First-principles data

With r2SCAN, we obtain for SrZn₂ in P6₃/mmc (remark: metallic, and in good metals electrons carry most of the heat) a Pugh ratio (K/G) of 1.79, a speed of sound (longitudinal) of 3.63 km s⁻¹, a speed of sound (transverse waves) of 2.05 km s⁻¹, a mean sound speed of 2.28 km s⁻¹, a θD of 242 K and a minimum lattice thermal conductivity of 0.54 W/(m K). Calculations on ordered In₀.₅Al₀.₅P in P-4m2 (at p = 1.5 GPa) with SevenNet-0 (machine-learned potential) yield a minimum optical phonon frequency ω_min at the Γ point (imaginary modes negative) of 57.77 1/cm.